DFT results

Calculations on the calcium copper oxide Ca4Cu5O10 in Cmme, no. 67 with DFT (r2SCAN) yield an average electron effective mass of 2.40 mₑ.

Calculations on Sc4RhPt3 in P4/mmm with DFT (r2SCAN) yield an enthalpy of formation of -1.24 eV/atom.

With HSE06+D3, we obtain for PdSiTe2 in I-42d an enthalpy of formation of -0.06 eV/atom.

With DFT (r2SCAN), we obtain for the Mg-Mn-Au-Zn compound MgMnAu4Zn2 in P4/mmm, no. 123 a magnetic moment per atom of 0.54 μ_B/atom.